First-principles data

According to r2SCAN+rVV10, NdSe2 in P21/c has a root-mean-square displacement of Nd along one axis at 0 K of 0.036 Å and a root-mean-square displacement of Se along one axis at 0 K of 0.042 Å. At the DFT-r2SCAN level, BiPdSbO6 in P-31c shows a root-mean-square displacement of Bi along one axis at 0 K of 0.032 Å, a root-mean-square displacement of Pd along one axis at 0 K of 0.030 Å, a root-mean-square displacement of Sb along one axis at 0 K of 0.030 Å and a root-mean-square displacement of O along one axis at 0 K of 0.056 Å. According to DFT-r2SCAN, Hf2TlC MAX phase has a root-mean-square displacement of Hf along one axis at 0 K of 0.027 Å, a root-mean-square displacement of Tl along one axis at 0 K of 0.033 Å and a root-mean-square displacement of C along one axis at 0 K of 0.051 Å. At the DFT-r2SCAN level, ZnGa2O4 in Imma shows a root-mean-square displacement of Zn along one axis at 0 K of 0.040 Å, a root-mean-square displacement of Ga along one axis at 0 K of 0.035 Å and a root-mean-square displacement of O along one axis at 0 K of 0.051 Å. At the r2SCAN+U level, SrV2(P2O7)2 in P-1 shows a root-mean-square displacement of Sr along one axis at 0 K of 0.049 Å, a root-mean-square displacement of V along one axis at 0 K of 0.038 Å, a root-mean-square displacement of P along one axis at 0 K of 0.040 Å and a root-mean-square displacement of O along one axis at 0 K of 0.058 Å. At the DFT-r2SCAN level, SrPbGeO4 in P212121 shows a root-mean-square displacement of Sr along one axis at 0 K of 0.040 Å, a root-mean-square displacement of Pb along one axis at 0 K of 0.036 Å, a root-mean-square displacement of Ge along one axis at 0 K of 0.036 Å and a root-mean-square displacement of O along one axis at 0 K of 0.063 Å. At the r2SCAN+rVV10 level, La3CuGeSe7 in P63 shows a root-mean-square displacement of La along one axis at 0 K of 0.037 Å, a root-mean-square displacement of Cu along one axis at 0 K of 0.052 Å, a root-mean-square displacement of Ge along one axis at 0 K of 0.041 Å and a root-mean-square displacement of Se along one axis at 0 K of 0.043 Å. According to r2SCAN+rVV10, SrMgSe2 in R-3m has a root-mean-square displacement of Sr along one axis at 0 K of 0.043 Å, a root-mean-square displacement of Mg along one axis at 0 K of 0.065 Å and a root-mean-square displacement of Se along one axis at 0 K of 0.043 Å. At the DFT-r2SCAN level, Y(BH4)3 in Fm-3c shows a root-mean-square displacement of Y along one axis at 0 K of 0.041 Å, a root-mean-square displacement of B along one axis at 0 K of 0.077 Å and a root-mean-square displacement of H along one axis at 0 K of 0.149 Å. At the DFT-r2SCAN level, K3GeO3(NH2) in P-1 shows a root-mean-square displacement of K along one axis at 0 K of 0.062 Å, a root-mean-square displacement of Ge along one axis at 0 K of 0.041 Å, a root-mean-square displacement of O along one axis at 0 K of 0.068 Å, a root-mean-square displacement of N along one axis at 0 K of 0.071 Å and a root-mean-square displacement of H along one axis at 0 K of 0.134 Å. At the r2SCAN+U level, Bi2FeInO6 in R3 shows a root-mean-square displacement of Bi along one axis at 0 K of 0.032 Å, a root-mean-square displacement of Fe along one axis at 0 K of 0.040 Å, a root-mean-square displacement of In along one axis at 0 K of 0.033 Å and a root-mean-square displacement of O along one axis at 0 K of 0.059 Å. At the DFT-r2SCAN level, MnAuSn in F-43m shows a root-mean-square displacement of Mn along one axis at 0 K of 0.048 Å, a root-mean-square displacement of Au along one axis at 0 K of 0.034 Å and a root-mean-square displacement of Sn along one axis at 0 K of 0.037 Å.